Computed values

## RhKCs2F6 (Fm-3m, cubic)
GGA-PBEsol results
formation energy per atom: -2.44 eV per atom

## C6H4Br2ClN (P21/c, monoclinic)
r²SCAN+rVV10 results
formation energy per atom: -0.04 eV per atom